Simulation summary

compound & space group & case & theory & remark & result \\
\hline
Sr2HgO2Cl2 & C2/m & - & HSE06+BSE & - & lowest direct exciton binding energy 1.409 eV; E_opt (first bright exciton) 4.602 eV; BSE refractive index at 589 nm 1.976 \\
Hf2Ge & I4/mcm & - & PET-OMAD-S (machine-learned potential) & - & atomic volume 18.8 Å3/atom \\
La3AsN & C2/m & - & r2SCAN+rVV10 & metallic, and in good metals electrons carry most of the heat & bulk/shear modulus ratio 2.04; longitudinal wave speed cL 3.79 km s⁻¹; vt 2.06 km s⁻¹; mean acoustic wave velocity 2.30 km s⁻¹; ΘD 226 K; κph,min 0.48 W/m·K \\
orthorhombic CoTe2 & Pnnm & - & r²SCAN & - & magnetization M 0.33 μB per atom \\
ordered Mg0.5Zn0.5TiO3 & C2/c & - & r²SCAN & - & ΔE_hull 102 meV atom⁻¹; cohesive energy 5.81 eV/atom; density ρ 4.05 g/cc \\
Cu2WO4 & P-1 & - & phonons at Γ and the response to a field (r2SCAN) & - & AMSET input static dielectric constant ε0 11.7; effective POP energy 35 meV \\
YCo3Si7 & R-3c & - & r²SCAN & - & absorption cross section per unit volume of a small sphere in water from 400 to 700 nm 7.7 μm²/μm³; absorption cross section per unit volume of a small sphere in water from 700 to 1350 nm 2.8 μm²/μm³ \\
CeCuPb & P63/mmc & - & r²SCAN & - & highest spin moment in any atom-centred sphere 1.07 μB; stabilization energy of the best altermagnetic state over the best competing magnetic state -5.9 meV per magnetic atom \\
cubic LaRu2(111)/TiO2(101) (P42/mnm) & - & - & r2SCAN+rVV10 with HSE06 band edges & this method failed a lab check: a barrier's change between two metals on one substrate & Ec − EF at the interface 0.42 eV; EF − Ev at the interface 2.95 eV \\
CePdSn & Pnma & - & r²SCAN & - & size of the spin moment per cerium atom with spin-orbit interaction included 0.95 μB \\
orthorhombic LaRh(111)/rock-salt MgO(100), lattice match 2 & - & - & r2SCAN+rVV10 & this method failed a lab check: work of separation & work per unit area to separate the interface into two free surfaces 0.713 J/m² \\
I-43d Bi4Ge3O12(100) on I4/mmm SrO2(001) & - & - & r2SCAN+rVV10 & - & work per unit area to separate the interface into two free surfaces 0.36 J/m²; shortest nearest-neighbor distance across the interface 2.53 angstrom \\
β′-NbRu(110)/C15 YNi2(111) & - & - & r2SCAN+rVV10 & - & work per unit area to separate the interface into two free surfaces 3.62 J/m²; shortest nearest-neighbor distance across the interface 2.36 angstrom; contact potential difference V_CPD 0.82 eV \\
CaFeN3 & Cmcm & - & HSE & - & calculated band-gap energy 1.28 eV \\
Ca2MgScSe4 & P2/m & - & r²SCAN & - & second-order elastic constant C11 116 GPa; second-order elastic constant C12 34.0 GPa; second-order elastic constant C13 39.7 GPa; second-order elastic constant C22 114 GPa; second-order elastic constant C23 40.6 GPa; second-order elastic constant C33 107 GPa \\
CdInPuBr6 & P-31c & - & r2SCAN+rVV10 & - & ΔHf -1.32 eV/atom \\
Tl3Cu2F7 & I4/mmm & - & r2SCAN+U & - & ΔE_hull 18 meV atom⁻¹; density ρ 7.69 g/cc; formation energy with SOC -1.869 eV/atom \\
monazite-type strontium selenate & - & - & r²SCAN & - & conduction-band Fröhlich electron–phonon coupling constant 3.23; Eb (electron polaron) 139 meV; electron-polaron mass m_pol 1.1 m_e; average LO phonon energy 41 meV \\
LaPdPtGe2 & P4/nmm & - & r²SCAN & - & 450 nm reflectance 42 %; 550 nm reflectance 43 %; 633 nm reflectance 52 %; 650 nm reflectance 53 % \\
Zr5Ge4 & P1 & - & r²SCAN & - & ΔHf -0.83 eV/atom \\
La6Ga11TaO28 & C2 & - & r²SCAN & - & atomic volume 13.1 Å3/atom \\
Rb3GaCl6 & Cmc21 & - & r2SCAN+rVV10 & - & ΔHf -1.92 eV/atom \\
TaNbO5 & Cc & electrons as charge carriers & r2SCAN+SOC & - & 600 K Seebeck coefficient when doped to 1e+18 carriers per cubic centimeter -658 uV/K; 600 K Seebeck coefficient when doped to 1e+19 carriers per cubic centimeter -460 uV/K; 600 K Seebeck coefficient when doped to 1e+20 carriers per cubic centimeter -269 uV/K; 600 K Seebeck coefficient when doped to 1e+21 carriers per cubic centimeter -117 uV/K \\
K3HCl2 & P-3m1 & - & r2SCAN+SOC & - & spin splitting of the valence band 0.00 meV; VB spin-splitting coefficient α 0.00 eV Å; spin-splitting energy ΔE (CB) 0.00 meV; conduction-band spin-splitting coefficient α 0.00 eV Å \\